First-principles data

PBEsol + SOC gives Ir2Nb5Ti in P-4m2 a resistivity at 300 K (a) of 27 μΩ cm and a resistivity at 300 K (c) of 24 μΩ cm.

DFT-r2SCAN gives In2Mg5 in Ibam a resistivity at 300 K (a) of 17 μΩ cm, a resistivity at 300 K (b) of 14 μΩ cm and a resistivity at 300 K (c) of 16 μΩ cm.

DFT-r2SCAN predicts that Rh3La in R-3m has a resistivity at 300 K (a) of 88 μΩ cm and a resistivity at 300 K (c) of 100 μΩ cm.

DFT-r2SCAN predicts that In2Pd4La in I4/mmm has a resistivity at 300 K (a) of 15 μΩ cm and a resistivity at 300 K (c) of 17 μΩ cm.

DFT-r2SCAN gives Ga3Ni2 in P-3m1 a resistivity at 300 K (a) of 6.2 μΩ cm and a resistivity at 300 K (c) of 9.1 μΩ cm.